Computed values

Within r2SCAN with the coupling to phonons, Ta5ZrC6 (C2/m, No. 12) is found to have a γ (r2SCAN) of 14.70 mJ/(mol K²). Zr8N7 (Fm-3m, No. 225) was studied in r2SCAN with the coupling to phonons, where its γ (r2SCAN) equals 24.00 mJ/(mol K²). NbHfC2 (R-3m, No. 166) was studied in r2SCAN with the coupling to phonons, where its γ (r2SCAN) equals 4.66 mJ/(mol K²). Within r2SCAN with the coupling to phonons, La2CaSi2S2 (R-3m, No. 166) is found to have a γ (r2SCAN) of 6.79 mJ/(mol K²).